Computed values

Task: estimate the SevenNet-0 (machine-learned potential) result for cubic CsRbV2N4 (space group F-43m, cubic) (remark: doubtful).
Answer: mixing enthalpy with respect to I-42d RbVN2 and I-42d CsVN2 0.189 meV per atom